Calculated properties

formula, symmetry, functional, "volume of the conventional unit cell (hexagonal axes, 12 atoms) [Å³]", volume per atom [Å³]
GaTaCGe, R3m, PBE, 208.1, 17.34